Simulation summary

1. Y2SnF8 in C2/m, holes: r2SCAN + spin-orbit coupling Seebeck coefficient at 600 K and a carrier concentration of 1e+18 cm⁻³ 720 uV/K, Seebeck coefficient at 600 K and a carrier concentration of 1e+19 cm⁻³ 521 uV/K, Seebeck coefficient at 600 K and a carrier concentration of 1e+20 cm⁻³ 323 uV/K, Seebeck coefficient at 600 K and a carrier concentration of 1e+21 cm⁻³ 130 uV/K
2. Rb2PbCr2O8 in R-3m, electrons in the conduction band: HSE06 + spin-orbit coupling Seebeck coefficient at 600 K and a carrier concentration of 1e+18 cm⁻³ -665 uV/K, Seebeck coefficient at 600 K and a carrier concentration of 1e+19 cm⁻³ -467 uV/K, Seebeck coefficient at 600 K and a carrier concentration of 1e+20 cm⁻³ -269 uV/K, Seebeck coefficient at 600 K and a carrier concentration of 1e+21 cm⁻³ -86 uV/K
3. Ag2PO3F in C2/c, electrons: HSE06 + spin-orbit coupling Seebeck coefficient at 600 K and a carrier concentration of 1e+18 cm⁻³ -490 uV/K, Seebeck coefficient at 600 K and a carrier concentration of 1e+19 cm⁻³ -294 uV/K, Seebeck coefficient at 600 K and a carrier concentration of 1e+20 cm⁻³ -119 uV/K
4. ZnSe in R3m, hole carriers: HSE06 + spin-orbit coupling Seebeck coefficient at 600 K and a carrier concentration of 1e+18 cm⁻³ 588 uV/K, Seebeck coefficient at 600 K and a carrier concentration of 1e+19 cm⁻³ 391 uV/K, Seebeck coefficient at 600 K and a carrier concentration of 1e+20 cm⁻³ 203 uV/K, Seebeck coefficient at 600 K and a carrier concentration of 1e+21 cm⁻³ 70 uV/K
5. AgIn2PSe2 in I-4m2, electrons: HSE06 + spin-orbit coupling Seebeck coefficient at 600 K and a carrier concentration of 1e+18 cm⁻³ -285 uV/K, Seebeck coefficient at 600 K and a carrier concentration of 1e+19 cm⁻³ -120 uV/K
6. CuBe2GaTe4 in I-42m, electrons in the conduction band: HSE06 + spin-orbit coupling Seebeck coefficient at 600 K and a carrier concentration of 1e+18 cm⁻³ -449 uV/K, Seebeck coefficient at 600 K and a carrier concentration of 1e+19 cm⁻³ -256 uV/K, Seebeck coefficient at 600 K and a carrier concentration of 1e+20 cm⁻³ -102 uV/K
7. Sr3CaTi4O12 in C2, hole carriers: r2SCAN + spin-orbit coupling Seebeck coefficient at 600 K and a carrier concentration of 1e+18 cm⁻³ 807 uV/K, Seebeck coefficient at 600 K and a carrier concentration of 1e+19 cm⁻³ 608 uV/K, Seebeck coefficient at 600 K and a carrier concentration of 1e+20 cm⁻³ 410 uV/K, Seebeck coefficient at 600 K and a carrier concentration of 1e+21 cm⁻³ 215 uV/K
8. bridgmanite (MgSiO3) in Pnma, electrons: r2SCAN + spin-orbit coupling Seebeck coefficient at 600 K and a carrier concentration of 1e+18 cm⁻³ -480 uV/K, Seebeck coefficient at 600 K and a carrier concentration of 1e+19 cm⁻³ -285 uV/K, Seebeck coefficient at 600 K and a carrier concentration of 1e+20 cm⁻³ -115 uV/K
9. C6H8O4Zn in P-1, electrons in the conduction band: HSE06 + spin-orbit coupling Seebeck coefficient at 600 K and a carrier concentration of 1e+18 cm⁻³ -756 uV/K, Seebeck coefficient at 600 K and a carrier concentration of 1e+19 cm⁻³ -558 uV/K, Seebeck coefficient at 600 K and a carrier concentration of 1e+20 cm⁻³ -360 uV/K, Seebeck coefficient at 600 K and a carrier concentration of 1e+21 cm⁻³ -168 uV/K
10. ScAgSn in P-62m, electrons in the conduction band: r2SCAN + spin-orbit coupling (remark: The undoped crystal's own electrons and holes change the coefficient by 10 μV/K or more up to 10²¹ per cm³ at 300 K, up to 10²¹ at 600 K and up to 10²¹ at 900 K, and the second set's often at heavier doping and lower temperature too. Those values, of which some even have their sign reversed, hang on the overlap, and on giving electrons and holes the same relaxation time. r2SCAN can close a real gap. HSE06 gives these bands no gap) Seebeck coefficient at 600 K and a carrier concentration of 1e+18 cm⁻³ -6 uV/K, Seebeck coefficient at 600 K and a carrier concentration of 1e+19 cm⁻³ -6 uV/K, Seebeck coefficient at 600 K and a carrier concentration of 1e+20 cm⁻³ -7 uV/K, Seebeck coefficient at 600 K and a carrier concentration of 1e+21 cm⁻³ -13 uV/K
11. BaPtF in R-3m, holes: r2SCAN + spin-orbit coupling (remark: The undoped crystal's own electrons and holes change the coefficient by 10 μV/K or more up to 10¹⁹ per cm³ at 600 K and up to 10²⁰ at 900 K, and the second set's often at heavier doping and lower temperature too. Those values, of which some even have their sign reversed, hang on the gap, and on giving electrons and holes the same relaxation time. r2SCAN usually makes a gap too narrow. HSE06 gives these bands a gap of 0.75 eV) Seebeck coefficient at 600 K and a carrier concentration of 1e+18 cm⁻³ -211 uV/K, Seebeck coefficient at 600 K and a carrier concentration of 1e+19 cm⁻³ 447 uV/K, Seebeck coefficient at 600 K and a carrier concentration of 1e+20 cm⁻³ 402 uV/K, Seebeck coefficient at 600 K and a carrier concentration of 1e+21 cm⁻³ 202 uV/K
12. palmierite-type Sr3V2O8, electrons in the conduction band: HSE06 + spin-orbit coupling Seebeck coefficient at 600 K and a carrier concentration of 1e+18 cm⁻³ -752 uV/K, Seebeck coefficient at 600 K and a carrier concentration of 1e+19 cm⁻³ -554 uV/K, Seebeck coefficient at 600 K and a carrier concentration of 1e+20 cm⁻³ -356 uV/K, Seebeck coefficient at 600 K and a carrier concentration of 1e+21 cm⁻³ -162 uV/K
13. Ba3Mg2Cu2P4 in P-3m1, electrons: r2SCAN + spin-orbit coupling (remark: The undoped crystal's own electrons and holes change the coefficient by 10 μV/K or more up to 10¹⁸ per cm³ at 300 K, up to 10¹⁹ at 600 K and up to 10²⁰ at 900 K, and the second set's often at heavier doping and lower temperature too. Those values, of which some even have their sign reversed, hang on the gap, and on giving electrons and holes the same relaxation time. r2SCAN usually makes a gap too narrow. HSE06 gives these bands a gap of 0.72 eV) Seebeck coefficient at 600 K and a carrier concentration of 1e+18 cm⁻³ 53 uV/K, Seebeck coefficient at 600 K and a carrier concentration of 1e+19 cm⁻³ -127 uV/K, Seebeck coefficient at 600 K and a carrier concentration of 1e+20 cm⁻³ -231 uV/K, Seebeck coefficient at 600 K and a carrier concentration of 1e+21 cm⁻³ -90 uV/K
14. Cs4Mg3H10 in Cmce, hole carriers: r2SCAN + spin-orbit coupling Seebeck coefficient at 600 K and a carrier concentration of 1e+18 cm⁻³ 733 uV/K, Seebeck coefficient at 600 K and a carrier concentration of 1e+19 cm⁻³ 535 uV/K, Seebeck coefficient at 600 K and a carrier concentration of 1e+20 cm⁻³ 337 uV/K, Seebeck coefficient at 600 K and a carrier concentration of 1e+21 cm⁻³ 146 uV/K
15. Cd(C2H6OS)2(SCN)2 in P-1, hole carriers: r2SCAN + spin-orbit coupling Seebeck coefficient at 600 K and a carrier concentration of 1e+18 cm⁻³ 783 uV/K, Seebeck coefficient at 600 K and a carrier concentration of 1e+19 cm⁻³ 584 uV/K, Seebeck coefficient at 600 K and a carrier concentration of 1e+20 cm⁻³ 386 uV/K, Seebeck coefficient at 600 K and a carrier concentration of 1e+21 cm⁻³ 189 uV/K
16. ordered Cd0.5Zn0.5Te in R3m, electrons in the conduction band: HSE06 + spin-orbit coupling Seebeck coefficient at 600 K and a carrier concentration of 1e+18 cm⁻³ -309 uV/K, Seebeck coefficient at 600 K and a carrier concentration of 1e+19 cm⁻³ -136 uV/K, Seebeck coefficient at 600 K and a carrier concentration of 1e+20 cm⁻³ -46 uV/K